Simulation summary

[r2SCAN] LaNi4Cu [P-6m2]: lightness (L*) = 82, redness (a*) = 0.00, CIELAB b* = 5, C* value in CIELAB color space = 5
[r2SCAN] Ti2Pd8P [Immm]: lightness (L*) = 81, redness (a*) = -1, CIELAB b* = 2, C* value in CIELAB color space = 2
[r2SCAN+rVV10] Sc4C2F3 [P-3m1]: lightness (L*) = 57, redness (a*) = -4, CIELAB b* = 2, C* value in CIELAB color space = 5
[r2SCAN] Ti7Co3 [P6_3mc]: lightness (L*) = 80, redness (a*) = 3, CIELAB b* = 1, C* value in CIELAB color space = 3
[r2SCAN] Ca2Zn6Si3 [P-62m]: lightness (L*) = 77, redness (a*) = 0.00, CIELAB b* = -5, C* value in CIELAB color space = 5
[r2SCAN] Pd4Zn3In [R-3m]: lightness (L*) = 79, redness (a*) = 9, CIELAB b* = 10, C* value in CIELAB color space = 14
[r2SCAN] Mg4Cu2In3 [C2/m]: lightness (L*) = 88, redness (a*) = 0.00, CIELAB b* = -3, C* value in CIELAB color space = 3
[r2SCAN] LuU4O4S5 [I4/mmm]: lightness (L*) = 54, redness (a*) = -2, CIELAB b* = -4, C* value in CIELAB color space = 4
[r2SCAN] Nb4Pt [C2/m]: lightness (L*) = 84, redness (a*) = 0.00, CIELAB b* = 4, C* value in CIELAB color space = 4
[r2SCAN+rVV10] SrLaPd2Sb2 [P-3m1]: lightness (L*) = 70, redness (a*) = -3, CIELAB b* = 8, C* value in CIELAB color space = 9
[r2SCAN] TaNb5Rh2 [P-4m2]: lightness (L*) = 85, redness (a*) = -2, CIELAB b* = 0.00, C* value in CIELAB color space = 2
[r2SCAN] NiIrSn2 [P-3m1]: lightness (L*) = 78, redness (a*) = 1, CIELAB b* = 7, C* value in CIELAB color space = 7